First-principles data

Task: estimate the DFT-PBEsol result for BaMgAl3 in F222, no. 22.
Answer: cell volume V 488.6 Å³, number of atoms in the cell 20 and volume per atom 24.43 Å³

Q: What does mBEEF give for CuBiSe2 in R3m, no. 160?
A: The unit cell volume (hexagonal axes, 12 atoms) is 351.0 Å³.

Task: estimate the DFT-PBEsol result for NiAgZn5 in P4/mmm.
Answer: unit-cell volume (Z = 1) 101.4 Å³

Q: What does DFT-r2SCAN give for Hf2GeO6 in C2/c?
A: The unit cell volume is 390.2 Å³ and the number of formula units Z is 4.

Task: estimate the GAM result for Hf3Sc3Rh4In6 in Amm2.
Answer: unit cell volume (32 atoms) 648.7 Å³

Q: What does rev-vdW-DF2 give for WMoS2Se2 in Pm, no. 6?
A: The cell volume V is 231.2 Å³, the number of atoms in the cell is 12 and the volume per atom is 19.27 Å³.

Task: estimate the DFT-PBEsol result for ZrNb2Mo3C6 in P2/m, no. 10.
Answer: unit cell volume (12 atoms) 129.8 Å³

Q: What does DFT-r2SCAN give for Pd6Cu5Sn in Cmmm?
A: The unit cell volume is 333.1 Å³ and the number of atoms in the cell is 24.

Task: estimate the r2SCAN+U result for Ba15BiCu8W8O48 in P1, no. 1.
Answer: cell volume V (80 atoms) 1086 Å³

Q: What does LDA+U give for ilmenite-type magnesium titanium trioxide?
A: The cell volume V (hexagonal axes) is 304.9 Å³ and the number of formula units Z is 6.

Task: estimate the DFT-r2SCAN result for HfMnAs in P21/m, no. 11.
Answer: unit-cell volume 287.5 Å³ and number of formula units Z 6

Task: estimate the DFT-r2SCAN result for Co2Fe2PtNi3 in I4mm, no. 107.
Answer: volume of the unit cell 185.7 Å³ and number of atoms in the cell 16

Task: estimate the rev-vdW-DF2 result for HfTiS2Se2 in Pm.
Answer: volume of the unit cell 131.6 Å³, number of formula units Z 1 and volume per atom 21.93 Å³

Q: What does DFT-r2SCAN give for RuRhPtAl3 in Amm2, no. 38?
A: The unit-cell volume (Z = 2) is 161.9 Å³.

Task: estimate the DFT-PBE result for Hg3AsS4Br in P63mc, no. 186.
Answer: unit cell volume (Z = 2) 508.7 Å³

Task: estimate the MACE-MPA-0 (machine-learned potential) result for NaScTe2 in P63/mmc, no. 194.
Answer: unit cell volume (8 atoms) 239.6 Å³